compound	space group	method	result
TiTmGe	P4/nmm	r²SCAN	ε_2 at 0.5 eV excluding the intraband (Drude) term 20; ε_2 at 0.75 eV excluding the intraband (Drude) term 18; ε_2 at 1 eV excluding the intraband (Drude) term 18; ε_2 at 1.25 eV excluding the intraband (Drude) term 20; ε_2 at 1.5 eV excluding the intraband (Drude) term 20; ε_2 at 2 eV excluding the intraband (Drude) term 17
ScCa2S3	P-3m1	r²SCAN	ε_2 at 0.5 eV excluding the intraband (Drude) term 0.02; ε_2 at 0.75 eV excluding the intraband (Drude) term 0.14; ε_2 at 1 eV excluding the intraband (Drude) term 2.5; ε_2 at 1.25 eV excluding the intraband (Drude) term 13; ε_2 at 1.5 eV excluding the intraband (Drude) term 4.6; ε_2 at 2 eV excluding the intraband (Drude) term 1.2
InAg2SrSe4	I-42m	r²SCAN+rVV10	ε_2 at 3 eV excluding the intraband (Drude) term 5.0; ε_2 at 5 eV excluding the intraband (Drude) term 6.8
BaMg2IrGe	P4/mmm	r²SCAN	ε_2 at 3 eV excluding the intraband (Drude) term 14; ε_2 at 5 eV excluding the intraband (Drude) term 6.4
Ga3La3Si2	Cmcm	r²SCAN	ε_2 at 0.5 eV excluding the intraband (Drude) term 52; ε_2 at 0.75 eV excluding the intraband (Drude) term 40; ε_2 at 1 eV excluding the intraband (Drude) term 27; ε_2 at 1.25 eV excluding the intraband (Drude) term 24; ε_2 at 1.5 eV excluding the intraband (Drude) term 17; ε_2 at 2 eV excluding the intraband (Drude) term 18
Al8Fe4Lu	I4/mmm	r²SCAN	ε_2 at 0.5 eV excluding the intraband (Drude) term 57; ε_2 at 0.75 eV excluding the intraband (Drude) term 37; ε_2 at 1 eV excluding the intraband (Drude) term 31; ε_2 at 1.25 eV excluding the intraband (Drude) term 30; ε_2 at 1.5 eV excluding the intraband (Drude) term 21; ε_2 at 2 eV excluding the intraband (Drude) term 17
Pt3Ca2Ge2	C2/m	r²SCAN	ε_2 at 0.5 eV excluding the intraband (Drude) term 67; ε_2 at 0.75 eV excluding the intraband (Drude) term 45; ε_2 at 1 eV excluding the intraband (Drude) term 34; ε_2 at 1.25 eV excluding the intraband (Drude) term 27; ε_2 at 1.5 eV excluding the intraband (Drude) term 21; ε_2 at 2 eV excluding the intraband (Drude) term 11
SnNb5	Cmmm	r²SCAN	ε_2 at 3 eV excluding the intraband (Drude) term 20; ε_2 at 5 eV excluding the intraband (Drude) term 14
Ta14WIr	Cmmm	r²SCAN	ε_2 at 3 eV excluding the intraband (Drude) term 16; ε_2 at 5 eV excluding the intraband (Drude) term 13
Ga4Pd2CaSr	Amm2	r²SCAN	ε_2 at 0.5 eV excluding the intraband (Drude) term 46; ε_2 at 0.75 eV excluding the intraband (Drude) term 46; ε_2 at 1 eV excluding the intraband (Drude) term 33; ε_2 at 1.25 eV excluding the intraband (Drude) term 26; ε_2 at 1.5 eV excluding the intraband (Drude) term 18; ε_2 at 2 eV excluding the intraband (Drude) term 12
Al7Cu5Zr	Imm2	r²SCAN	ε_2 at 3 eV excluding the intraband (Drude) term 22; ε_2 at 5 eV excluding the intraband (Drude) term 7.7
Zr4Hf3ScN8	R-3m	r²SCAN	ε_2 at 0.5 eV excluding the intraband (Drude) term 32; ε_2 at 0.75 eV excluding the intraband (Drude) term 52; ε_2 at 1 eV excluding the intraband (Drude) term 14; ε_2 at 1.25 eV excluding the intraband (Drude) term 6.0; ε_2 at 1.5 eV excluding the intraband (Drude) term 3.2; ε_2 at 2 eV excluding the intraband (Drude) term 1.3
Ti2Ni9Si	P4/mmm	r²SCAN	ε_2 at 0.5 eV excluding the intraband (Drude) term 20; ε_2 at 0.75 eV excluding the intraband (Drude) term 38; ε_2 at 1 eV excluding the intraband (Drude) term 53; ε_2 at 1.25 eV excluding the intraband (Drude) term 52; ε_2 at 1.5 eV excluding the intraband (Drude) term 56; ε_2 at 2 eV excluding the intraband (Drude) term 33
Au2IrLa3	C2/m	r²SCAN	ε_2 at 3 eV excluding the intraband (Drude) term 10; ε_2 at 5 eV excluding the intraband (Drude) term 7.7
Sn3Pd2RhYLa2	Amm2	r²SCAN	ε_2 at 3 eV excluding the intraband (Drude) term 15; ε_2 at 5 eV excluding the intraband (Drude) term 8.6
YScZn	I4mm	r²SCAN	ε_2 at 3 eV excluding the intraband (Drude) term 10; ε_2 at 5 eV excluding the intraband (Drude) term 5.1